Simulation summary

cubic PtP$_{2}$(110) on top of tetragonal CuGaS$_{2}$(101) | r2SCAN+rVV10 with HSE06 band edges | valence offset (film less substrate) 0.182 eV | conduction offset (film less substrate) -0.244 eV
NaMgCrF$_{6}$ (sodium magnesium chromium fluoride) in P-31c, no. 163 | r2SCAN+U | effective density of valence states at 300 K 3.3e+21 per cm³ | distance to the next valence band of its spin 0.00 eV | distance to the valence top of the other spin 2.26 eV
Rh6IrPt in P4/mmm | r²SCAN | interband ε2 (3 eV) 16 | interband ε2 (5 eV) 3.9
rutile GeO2 in P42/mnm | r²SCAN | vibrational free energy (50 K) 85 meV/atom | vibrational free energy (100 K) 84 meV/atom | vibrational free energy (200 K) 79 meV/atom | vibrational free energy (298 K) 68 meV/atom | vibrational free energy (600 K) 3 meV/atom | vibrational free energy (1000 K) -136 meV/atom
γ-TeO2 in P212121, Fe on Te's site | HSE | transition level above valence band (-2/-4) 3.96 eV | transition level below conduction band (-2/-4) 0.29 eV
LaPd$_{6}$As$_{4}$ (lanthanum palladium arsenide) in P-6m2, no. 187, temperature: 1200 | PET-MAD, by classical dynamics at 300 K | linear thermal expansion at 300 K in dynamics under a universal potential 18.8 10⁻⁶/K
Sc4MgCu5 in P4/mmm | r²SCAN (remark: metallic, and in good metals electrons carry most of the heat) | bulk over shear modulus 2.07 | longitudinal sound speed 5.31 km/s | transverse sound speed 2.88 km/s | mean sound speed 3.21 km/s | Debye temperature 374 K | minimum lattice thermal conductivity 0.94 W/(m K)
Rb$_{2}$MnSnI$_{6}$ (rubidium manganese tin iodide) in R-3, no. 148 | r2SCAN+U+rVV10 | hole mass (in the ab plane) 2.0 m_e | hole mass (along c) 1.7 m_e
ScRh2Ga in Fm-3m | r²SCAN | states at the Fermi level per eV per atom of its element (Sc 3d) 0.14 | states at the Fermi level per eV per atom of its element (Rh 4d) 0.096 | states at the Fermi level per eV per atom of its element (Ga 4s) 0.003 | states at the Fermi level per eV per atom of its element (Ga 4p) 0.13
Ni$_{2}$ZrGe$_{2}$ (nickel zirconium germanide) in I4/mmm, no. 139 | AM05 | calculated band gap 0.00 eV
Y$_{4}$Zn$_{5}$Ge$_{6}$ (yttrium zinc germanide) in Cmc2$_{1}$, no. 36 | r²SCAN | states at the Fermi level per eV per atom of its element (Y 4d) 0.12 | states at the Fermi level per eV per atom of its element (Zn 3d) 0.004 | states at the Fermi level per eV per atom of its element (Ge 4s) 0.007 | states at the Fermi level per eV per atom of its element (Ge 4p) 0.088
Nb$_{3}$CrAl$_{2}$Ge$_{2}$ (niobium chromium aluminum germanide) in P3m1, no. 156 | r²SCAN (remark: not the ground state; doubtful) | lowest optical phonon at the zone centre (negative if imaginary) 34.91 cm⁻¹
ordered Sn$_{0.5}$Si$_{1.5}$O$_{3}$ in R3, no. 146 | r2SCAN+rVV10 (remark: doubtful: two programs disagree under rev-vdW-DF2) | hole mass (harmonic mean over directions) 0.484 m_e
ZrCoGe$_{3}$ (zirconium cobalt germanide) in Pbcm, no. 57 | r²SCAN | net magnetic moment 0.00 μB per atom
Bi2Ge3Te6 in R3m, (0001) surface, ending in Ge over Te, Te, Ge, Te and Ge | r2SCAN+rVV10 | work function 4.11 eV
CsLiRe$_{2}$O$_{8}$ (cesium lithium rhenium oxide) in P-3m1, no. 164 | r²SCAN | field gradient Vzz (Cs) -7.60 ×10²¹ V/m² | field gradient's asymmetry (Cs) 0.00 | quadrupole coupling size (Cs) 0.631 MHz | highest NQR line (Cs) 0.135 MHz | field gradient Vzz (Li) 0.011 ×10²¹ V/m² | field gradient's asymmetry (Li) 0.00
Mg4VO5 in I4/m, at 600 K | r2SCAN+U | lattice thermal conductivity within one 100 nm grain (a) 9.9 W/(m K) | lattice thermal conductivity within one 100 nm grain (b) 9.9 W/(m K) | lattice thermal conductivity within one 100 nm grain (c) 10 W/(m K)
Ru in P6$_{3}$/mmc, no. 194 | r²SCAN | zero point swelling 0.31 % of volume | volume at 300 K 13.65 Å³/atom | density at 300 K 12.30 g/cm³ | static bulk modulus 333 GPa | bulk modulus at 0 K 328 GPa | bulk modulus at 300 K 321 GPa [measured: Ru (hcp, P63/mmc): density 12.3 g/cm³ (293 K), bulk modulus 320.8 GPa]
Rb$_{2}$NiAuBr$_{6}$ (rubidium nickel gold bromide) in I4/mmm, no. 139 | r2SCAN+U+rVV10 | calculated least direct gap 0.46 eV | calculated band gap with spin-orbit coupling 0.44 eV
BeSiAsP in Cc, As vacancy | r2SCAN with HSE06 band edges | transition level above valence band (+1/0) 0.82 eV | transition level below conduction band (+1/0) 0.89 eV | transition level above valence band (0/-1) 1.51 eV | transition level below conduction band (0/-1) 0.20 eV
intermetallic LaAu$_{6}$Al in P4/mmm, no. 123 | r²SCAN | electrons per atom (filled shells, La 5d) 2.1 | band centre from the Fermi level (filled shells, La 5d) -2.90 eV | electrons per atom (filled shells, La 4f) 0.2 | band centre from the Fermi level (filled shells, La 4f) -2.45 eV | electrons per atom (filled shells, Au 5d) 9.7 | band centre from the Fermi level (filled shells, Au 5d) -4.74 eV
intermetallic SrZn$_{2}$InAl in I4mm, no. 107 | r²SCAN | field gradient Vzz (Al) 0.96 ×10²¹ V/m² | field gradient's asymmetry (Al) 0.00 | quadrupole coupling size (Al) 3.39 MHz | highest NQR line (Al) 1.02 MHz
LaMoO4 in I41/a | r2SCAN+U and HSE06 | electronic permittivity 4.44 | ionic permittivity 17.3 | refractive index 2.11 | birefringence 0.028 | reflectance below the gap 0.127 | electronic polarisability 10.9 Å³ per formula unit
BaGaSbS$_{4}$ in P2$_{1}$/m, no. 11 | HSE | calculated least direct gap 3.10 eV | calculated band gap with spin-orbit coupling 3.03 eV | calculated least direct gap with spin-orbit coupling 3.06 eV
intermetallic Au$_{5}$Sn$_{6}$ in C2/m, no. 12 | r²SCAN | absorption of a small sphere in water (400 to 700 nm) 11 μm²/μm³ | absorption of a small sphere in water (700 to 1350 nm) 2.4 μm²/μm³
Sr$_{3}$Ge$_{2}$P$_{4}$ in P2$_{1}$/c, no. 14 | HSE | calculated band gap 1.50 eV
Cs$_{4}$KLiGa$_{2}$F$_{12}$ in R-3m, no. 166, at 300 K | r²SCAN | frequency below which heat is carried (50%) 33 cm-1 | frequency below which heat is carried (90%) 89 cm-1
Fe$_{2}$Al$_{3}$Si (iron aluminum silicide) in Fd-3m, no. 227 | optPBE-vdW | density of states within about 0.4 eV of the Fermi level 0.613 states/eV per atom
Na$_{6}$MgS$_{4}$ (sodium magnesium sulfide) in P6$_{3}$mc, no. 186, point defect Pm$_{Na}$, site 6c at 0.47 0.53 0.33, in the growth that favours it most | r2SCAN with HSE06 band edges (remark: further charges may be stable) | formation energy with Fermi level at valence band top (charge +2) -4.16 eV
intermetallic SrMg$_{2}$Zn in P4/nmm, no. 129 | r²SCAN | volume 27.0 Å³ per atom
CdPtSn$_{2}$O$_{6}$ (cadmium platinum tin oxide) in Cmmm, no. 65, at 3 GPa | GGA-PBEsol | lowest optical phonon at the zone centre (negative if imaginary) 65.95 cm⁻¹
intermetallic TaCo$_{4}$Al$_{5}$ in P4/mmm, no. 123 | r²SCAN | elastic constant (C11) 320 GPa | elastic constant (C12) 101 GPa | elastic constant (C13) 125 GPa | elastic constant (C33) 258 GPa | elastic constant (C44) 152 GPa | elastic constant (C66) 122 GPa